Calculated properties

- CuAg2 [I4/mmm]: r²SCAN volume 15.4 A^3/atom
- Sr3CuMnO6 [C2/c]: r2SCAN+U and HSE06 static relative permittivity 12.6
- Sc5Ir4Ga [P4/mmm], neutral Sc-on-Ir antisite (site 1 of 2), 40-atom cell: GGA-PBEsol highest spin magnetic moment among all atomic sites 0.118 μ_B
- Na2ZnO2 [I4/mmm]: GGA-PBEsol (remark: without LO-TO splitting) highest-frequency Γ mode without LO–TO splitting 754 1/cm
- AgMn(PO4)2 [P21/c]: r2SCAN+U shear modulus μ 47 GPa, Young's modulus 119 GPa
- Mo2Fe3Ni [P63/mmc]: r²SCAN zz component of the Mo electric-field-gradient tensor in its principal axis system 0.99 ×10²¹ V/m², quadrupole asymmetry parameter for molybdenum 0.00, magnitude of CQ(Mo) 0.526 MHz, highest Mo NQR frequency 0.158 MHz, zz component of the Fe electric-field-gradient tensor in its principal axis system -3.70 ×10²¹ V/m², quadrupole asymmetry parameter for iron 0.00
- Sc2RuPt [Fm-3m]: r²SCAN Sc-3d N(EF) per eV per Sc atom 0.15, Ru-4d N(EF) per eV per Ru atom 0.23, Pt-5d N(EF) per eV per Pt atom 0.16
- hexagonal perovskite Ba5Ta4O15, vanadium incorporated on the Ta sublattice, site 2c at 0 0 0.31: r2SCAN with HSE06 band edges trap depth Ec − Et (3+/2+) 3.78 eV, trap level Et − Ev (2+/0) 0.88 eV, trap depth Ec − Et (2+/0) 3.65 eV, trap level Et − Ev (0/1−) 3.79 eV, trap depth Ec − Et (0/1−) 0.74 eV
- Rb3Tl3CaBr8 [R-3m]: r2SCAN+rVV10 average QTAIM charge of Rb 0.84 e, average QTAIM charge of Tl 0.68 e, average QTAIM charge of Ca 1.57 e, average QTAIM charge of Br -0.77 e
- KCaCu2Cl6 [P-1]: r2SCAN+U+rVV10 zz component of the K electric-field-gradient tensor in its principal axis system 0.96 ×10²¹ V/m², quadrupole asymmetry parameter for potassium 0.57, magnitude of CQ(K) 1.40 MHz, highest K NQR frequency 0.739 MHz, zz component of the Ca electric-field-gradient tensor in its principal axis system 0.79 ×10²¹ V/m², quadrupole asymmetry parameter for calcium 0.17
- Se [C2/m]: r2SCAN + spin-orbit coupling valence-band spin splitting 0.00 meV, spin-splitting coefficient αVB 0.00 eV Å, spin-orbit-induced spin splitting in the conduction band 0.00 meV, spin-splitting parameter α of the conduction band 0.00 eV Å
- FeNi2(310) surface [Cmcm]: r²SCAN surface energy 2.31 J/m2